Calculated properties

Formula & Space group & Functional & Net magnetic moment [μB per formula unit] \\
\hline
HfNbGaC & R$\bar{3}$m, #166 & r²SCAN & 0.00 \\
NbFeB$_{4}$ & P6/mmm, #191 & r²SCAN & 0.00 \\
CrIrGa$_{2}$ & Fm$\bar{3}$m, #225 & GGA-PBEsol & 2.92 \\
NaCu3MnTeO6 & C2 & r2SCAN+U & 0.00 \\